Computed values

rhombohedral potassium silver nickel bromide (K<sub>2</sub>AgNiBr<sub>6</sub>) (R-3, no. 148)
functional: PBEsol+DMFT
electronic specific heat coefficient: 44.34 mJ/(mol K²)

Heusler Co<sub>2</sub>MnSn
functional: DFT (r2SCAN)
heat capacity at constant volume (50 K): 16.8 J/(mol K)
heat capacity at constant volume (100 K): 54.0 J/(mol K)
heat capacity at constant volume (200 K): 84.0 J/(mol K)
heat capacity at constant volume (298 K): 92.4 J/(mol K)
heat capacity at constant volume (600 K): 98.0 J/(mol K)
heat capacity at constant volume (1000 K): 99.2 J/(mol K)

tetragonal strontium vanadium manganese phosphide (SrVMnP<sub>2</sub>) (I-4m2, no. 119)
functional: DFT (r2SCAN)
energy above the hull (EAH): 32 meV per atom
crystal binding energy relative to isolated atoms: 4.29 eV/atom
density of states at the Fermi level: 0.30 per eV per atom
unrenormalized Sommerfeld coefficient γ<sub>0</sub>: 3.50 mJ/(mol K²)
crystal density: 4.40 g cm⁻³

monoclinic BiLa<sub>4</sub>PS<sub>2</sub> (P2/m, no. 10)
functional: r²SCAN+rVV10
energy above the hull (EAH): 76 meV per atom
crystal binding energy relative to isolated atoms: 5.62 eV/atom
density of states at the Fermi level: 0.41 per eV per atom
unrenormalized Sommerfeld coefficient γ<sub>0</sub>: 7.84 mJ/(mol K²)
crystal density: 6.25 g cm⁻³
formation energy with SOC: -1.971 eV/atom

monoclinic cerium uranium neptunium nitride (Ce<sub>2</sub>UNpN<sub>4</sub>) (P2/m, no. 10)
functional: DFT (r2SCAN)
energy above the hull (EAH): 0.0 meV per atom
crystal binding energy relative to isolated atoms: 6.26 eV/atom
density of states at the Fermi level: 0.79 per eV per atom
unrenormalized Sommerfeld coefficient γ<sub>0</sub>: 14.88 mJ/(mol K²)
crystal density: 10.81 g cm⁻³
formation energy with SOC: -1.663 eV/atom

a-Al<sub>27.7</sub>Si<sub>14.9</sub>O<sub>29.9</sub>N<sub>27.6</sub>
functional: r²SCAN+rVV10
remark: a learned potential made the glass
vibrational entropy at 300 K: 1.44 k_B per atom
energy of zero-point motion: 98.8 meV per atom

hexagonal CGeTiV (P-6m2, no. 187)
functional: DFT (r2SCAN)
energy above the hull (EAH): 15 meV per atom
crystal binding energy relative to isolated atoms: 5.91 eV/atom
density of states at the Fermi level: 0.49 per eV per atom
unrenormalized Sommerfeld coefficient γ<sub>0</sub>: 4.60 mJ/(mol K²)
crystal density: 6.10 g cm⁻³

monoclinic intermetallic Sc<sub>3</sub>InSn<sub>2</sub> (C2/c, no. 15)
functional: DFT (r2SCAN)
energy above the hull (EAH): 107 meV per atom
crystal binding energy relative to isolated atoms: 4.06 eV/atom
density of states at the Fermi level: 0.76 per eV per atom
unrenormalized Sommerfeld coefficient γ<sub>0</sub>: 10.68 mJ/(mol K²)
crystal density: 5.91 g cm⁻³
formation energy with SOC: -0.561 eV/atom

orthorhombic intermetallic W<sub>3</sub>Al (Cmmm, no. 65)
functional: DFT (r2SCAN)
energy above the hull (EAH): 83 meV per atom
crystal binding energy relative to isolated atoms: 6.87 eV/atom
density of states at the Fermi level: 0.40 per eV per atom
unrenormalized Sommerfeld coefficient γ<sub>0</sub>: 3.80 mJ/(mol K²)
crystal density: 15.41 g cm⁻³
formation energy with SOC: 0.012 eV/atom

monoclinic copper plutonium sulfide (Cu<sub>2</sub>PuS<sub>3</sub>) (P2<sub>1</sub>/m, no. 11)
functional: r²SCAN+rVV10
energy above the hull (EAH): 110 meV per atom
crystal binding energy relative to isolated atoms: 4.50 eV/atom
density of states at the Fermi level: 0.31 per eV per atom
unrenormalized Sommerfeld coefficient γ<sub>0</sub>: 4.38 mJ/(mol K²)
crystal density: 6.76 g cm⁻³
formation energy with SOC: -0.971 eV/atom

orthorhombic intermetallic La<sub>4</sub>CoInBi (Cmcm, no. 63)
functional: DFT (r2SCAN)
energy above the hull (EAH): 44 meV per atom
crystal binding energy relative to isolated atoms: 4.16 eV/atom
density of states at the Fermi level: 0.65 per eV per atom
unrenormalized Sommerfeld coefficient γ<sub>0</sub>: 10.71 mJ/(mol K²)
crystal density: 6.92 g cm⁻³
formation energy with SOC: -0.566 eV/atom

Co3In2S2 (R-3m)
functional: DFT (r2SCAN)
vibrational contribution to the entropy at 50 K: 22.4 J/(mol K)
vibrational contribution to the entropy at 100 K: 70.0 J/(mol K)
vibrational contribution to the entropy at 200 K: 153.3 J/(mol K)
vibrational contribution to the entropy at 298 K: 213.5 J/(mol K)
vibrational contribution to the entropy at 600 K: 329.0 J/(mol K)
vibrational contribution to the entropy at 1000 K: 416.5 J/(mol K)

Zr4RhCu (Cmmm)
functional: PBEsol+DMFT
electronic specific heat coefficient: 7.284 mJ/(mol K²)

monoclinic ordered K1.5Na0.5USe3 (C2/m, No. 12)
functional: r²SCAN+rVV10
energy above the hull (EAH): 0.0 meV per atom
crystal binding energy relative to isolated atoms: 4.27 eV/atom
density of states at the Fermi level: 0.18 per eV per atom
unrenormalized Sommerfeld coefficient γ<sub>0</sub>: 2.52 mJ/(mol K²)
crystal density: 5.14 g cm⁻³
formation energy with SOC: -1.601 eV/atom

hexagonal tantalum niobium tungsten selenide (TaNb<sub>2</sub>WSe<sub>8</sub>) (P-6m2, no. 187)
functional: PBEsol+DMFT
electronic specific heat coefficient: 23.26 mJ/(mol K²)

tetragonal intermetallic ScPd<sub>5</sub>In<sub>4</sub> (P4/mmm, no. 123)
functional: DFT (r2SCAN)
energy above the hull (EAH): 42 meV per atom
crystal binding energy relative to isolated atoms: 4.07 eV/atom
density of states at the Fermi level: 0.37 per eV per atom
unrenormalized Sommerfeld coefficient γ<sub>0</sub>: 8.7 mJ/(mol K²)
crystal density: 9.82 g cm⁻³

amorphous Zr62Si26Ti12
functional: DFT (r2SCAN)
remark: a learned potential made the glass
density of states at the Fermi level: 0.87 per eV per atom
bare Sommerfeld coefficient: 2.4 ×10⁻⁴ k_B/K per atom

amorphous W70Pd18Co12
functional: DFT (r2SCAN)
remark: a learned potential made the glass; some cells are partly ordered
vibrational entropy at 300 K: 4.50 k_B per atom
energy of zero-point motion: 26.7 meV per atom

orthorhombic chromium cobalt hydride (CrCoH) (Pmma, no. 51)
functional: DFT (r2SCAN)
energy above the hull (EAH): 79 meV per atom
crystal binding energy relative to isolated atoms: 3.44 eV/atom
density of states at the Fermi level: 0.30 per eV per atom
unrenormalized Sommerfeld coefficient γ<sub>0</sub>: 2.16 mJ/(mol K²)
crystal density: 7.47 g cm⁻³

rhombohedral lanthanum aluminum oxide (LaAlO3)
functional: r²SCAN, harmonic, at constant volume
isochoric heat capacity at 298 K from r2SCAN harmonic lattice dynamics: 93.5 J/(mol K)
expt.: heat capacity 185.29 J/(mol K) for La2Al2O6 (298 K)

a-BN:H (61 at.% B, 16 at.% N and 23 at.% H, 2.078 g/cm3)
functional: r²SCAN+rVV10
remark: a learned potential made the glass
vibrational entropy at 300 K: 0.714 k_B per atom
energy of zero-point motion: 169 meV per atom

tetragonal copper platinum oxide (CuPtO<sub>4</sub>) (I4<sub>1</sub>md, no. 109)
functional: DFT (r2SCAN)
energy above the hull (EAH): 61 meV per atom
crystal binding energy relative to isolated atoms: 4.00 eV/atom
density of states at the Fermi level: 0.18 per eV per atom
unrenormalized Sommerfeld coefficient γ<sub>0</sub>: 2.58 mJ/(mol K²)
crystal density: 8.71 g cm⁻³
formation energy with SOC: -0.534 eV/atom

tetragonal La-327 (La3Ni2O7)
functional: r²SCAN+U
energy above the hull (EAH): 14 meV per atom
density of states at the Fermi level: 0.11 per eV per atom
unrenormalized Sommerfeld coefficient γ<sub>0</sub>: 3.1 mJ/(mol K²)
crystal density: 7.13 g cm⁻³

tetragonal strontium nickel platinum germanide (Sr<sub>2</sub>NiPt<sub>4</sub>Ge<sub>3</sub>) (P-4m2, no. 115)
functional: DFT (r2SCAN)
energy above the hull (EAH): 48 meV per atom
crystal binding energy relative to isolated atoms: 5.01 eV/atom
density of states at the Fermi level: 0.52 per eV per atom
unrenormalized Sommerfeld coefficient γ<sub>0</sub>: 12.3 mJ/(mol K²)
crystal density: 10.67 g cm⁻³
formation energy with SOC: -0.724 eV/atom

orthorhombic hafnium palladium silicide (HfPdSi) (Pnma, no. 62)
functional: DFT-PBEsol
lowest zone-centre optic mode frequency (negative when imaginary): 104.6 cm⁻¹
average linear thermal expansion coefficient at 300 K: 7.909 10⁻⁶/K
Grüneisen coefficient at a temperature of 300 K: 1.848
molar heat capacity at constant pressure and 300 K: 68.82 J/(mol K)
S at 298.15 K: 89.28 J/(mol K)

Ba8Sc (I4/mmm)
functional: DFT (r2SCAN)
energy above the hull (EAH): 125 meV per atom
crystal binding energy relative to isolated atoms: 2.13 eV/atom
density of states at the Fermi level: 1.01 per eV per atom
unrenormalized Sommerfeld coefficient γ<sub>0</sub>: 21.51 mJ/(mol K²)
crystal density: 3.54 g cm⁻³

ScMo13P9 (P-6m2)
functional: DFT (r2SCAN)
energy above the hull (EAH): 20 meV per atom
crystal binding energy relative to isolated atoms: 5.30 eV/atom
density of states at the Fermi level: 0.45 per eV per atom
unrenormalized Sommerfeld coefficient γ<sub>0</sub>: 24.4 mJ/(mol K²)
crystal density: 7.84 g cm⁻³

triclinic barium lead oxide (Ba<sub>2</sub>PbO<sub>3</sub>) (P-1, no. 2)
functional: DFT (r2SCAN)
vibrational contribution to the entropy at 50 K: 31.2 J/(mol K)
vibrational contribution to the entropy at 100 K: 79.2 J/(mol K)
vibrational contribution to the entropy at 200 K: 153.0 J/(mol K)
vibrational contribution to the entropy at 298 K: 204.6 J/(mol K)
vibrational contribution to the entropy at 600 K: 303.0 J/(mol K)
vibrational contribution to the entropy at 1000 K: 378.0 J/(mol K)

cubic intermetallic Cr<sub>3</sub>Al (Fm-3m, no. 225)
functional: PBEsol+DMFT
electronic specific heat coefficient: 30.940 mJ/(mol K²)

tetragonal silver copper tin telluride (AgCu<sub>2</sub>SnTe<sub>4</sub>) (I-42m, no. 121)
functional: r²SCAN+rVV10
energy above the hull (EAH): 11 meV per atom
crystal binding energy relative to isolated atoms: 3.25 eV/atom
density of states at the Fermi level: 0.45 per eV per atom
unrenormalized Sommerfeld coefficient γ<sub>0</sub>: 8.48 mJ/(mol K²)
crystal density: 6.24 g cm⁻³
formation energy with SOC: -0.131 eV/atom

hexagonal thulium nickel germanide (TmNiGe) (P6<sub>3</sub>/mmc, no. 194), on the lattice of TmAuGe
functional: PBEsol+DMFT
electronic specific heat coefficient: 6.174 mJ/(mol K²)

orthorhombic manganese tetraboride (MnB4) (Immm, no. 71)
functional: PBEsol+DMFT
electronic specific heat coefficient: 10.545 mJ/(mol K²)